First-principles data

formula, symmetry, system, method, remark, defect formation energy E^f for a mid-gap Fermi level [eV]
monoclinic ordered K1.5Na0.5ThO3, "C2/c, no. 15", "Ba_K defect, 8f site at (0.23, 0.08, 0.5), most favorable growth conditions for the defect", r²SCAN with HSE06 band edges, further charges may be stable, -0.41